DFT results

Cd₄SSe₂Te (I4̄2m) | Stillinger-Weber (force field) | bulk modulus: 52 GPa
Li3NbO4 (I-43m), Co on Li's site | r2SCAN with HSE06 band edges (remark: further charges may be stable) | zero phonon line (hole capture at charge 0): 3.60 eV | relaxation energy (hole capture at charge 0): 0.95 eV | mean phonon energy (hole capture at charge 0): 69 meV | lower bound on the Huang Rhys factor (hole capture at charge 0): 13.7 | classical barrier to nonradiative capture (hole capture at charge 0): 1.86 eV | emission peak if radiative (hole capture at charge 0): 2.66 eV
La2MgCu (P4/mmm) | r2SCAN | reflectance (450 nm): 60 % | reflectance (550 nm): 57 % | reflectance (633 nm): 60 % | reflectance (650 nm): 60 %
ZnGa12Al6 (R-3) | r2SCAN | colour CIELAB (L*): 92 | colour CIELAB (a*): 0.00 | colour CIELAB (b*): 2 | colour CIELAB (C*): 2